First-principles data

Ag2CdSnSe3S (Cm) by GW (G₀W₀@HSE06) => quasiparticle residue at the top of the valence band 0.76, Z_CBM 0.79
C-type La2O3 by GW (G₀W₀@r2SCAN) => quasiparticle residue at the top of the valence band 0.76, Z_CBM 0.83
monoclinic Cu2HgSSe3Sn (Cm) by GW (G₀W₀@HSE06) => quasiparticle residue at the top of the valence band 0.70, Z_CBM 0.74
tetragonal GaNi2SbTi2 (I-42d) by GW (G₀W₀@r2SCAN) => quasiparticle residue at the top of the valence band 0.71, Z_CBM 0.69
LaOI (P4/nmm) by GW (G₀W₀@r2SCAN) => quasiparticle residue at the top of the valence band 0.80
monoclinic Cu2MgS3SeSi (Cm) by GW (G₀W₀@r2SCAN) => quasiparticle residue at the top of the valence band 0.72, Z_CBM 0.80
BiCuOSe (P4/nmm) by GW (G₀W₀@r2SCAN) => quasiparticle residue at the top of the valence band 0.72, Z_CBM 0.80
CuMg14AlO16 (P4/mmm) by GW (G₀W₀@r2SCAN) => quasiparticle residue at the top of the valence band 0.74, Z_CBM 0.85